DFT results

KO (space group P6̄2m) / DFT (PBE) / conventional cell volume (12 atoms): 225.9 Å³